Simulation summary

[PET-OMat-S (machine-learned potential)] In3PSb2 (P3m1): volume of the conventional unit cell (Z = 1) = 198.5 Å³
[r²SCAN] PuOs2 (P63/mmc) (remark: doubtful): unit cell volume (Z = 4) = 215.7 Å³
[PBEsol] YLuAl2O6 (P-3m1): volume of the conventional unit cell = 114.8 Å³, number of atoms in the cell = 10
[HSE06] Ba2SrFe3O9 (P-3m1): unit cell volume = 178.8 Å³, number of formula units Z = 1, volume per atom = 11.92 Å³
[MACE-MPA-0 (machine-learned potential)] SnPbGe4 (Cm): unit-cell volume (12 atoms) = 333.7 Å³
[r²SCAN+rVV10] MoAgNi2 (I-4m2): cell volume V (8 atoms) = 104.5 Å³, volume per atom = 13.06 Å³
[PET-OMAD-S (machine-learned potential)] wurtzite InN: unit cell volume = 62.12 Å³, number of atoms in the cell = 4
[PBEsol] Bi4MoWO12 (Cm): volume of the conventional unit cell = 492.5 Å³, number of formula units Z = 2
[r²SCAN] HfIrCo4 (F-43m): unit cell volume = 305.4 Å³, number of formula units Z = 4
[r²SCAN] Mg2ZrTiN4 (P2/m): unit cell volume (8 atoms) = 85.14 Å³
[WC] Hg3ZnSe2Te2 (P3m1): volume of the conventional unit cell (8 atoms) = 240.6 Å³, volume per atom = 30.07 Å³
[r²SCAN+U] K3Mg2Cr2F12 (C2/c): unit cell volume (76 atoms) = 1020 Å³, volume per atom = 13.42 Å³